DFT results

According to r²SCAN, Sc2Bi (P4/nmm) (partner: MgO(001)) has a Wad on MgO(001) (r2SCAN) of 0.53 J m-2, a wetting ratio on MgO(001) (r2SCAN) of 0.39 and an interface energy with MgO(001) (r2SCAN) of 1.24 J m-2.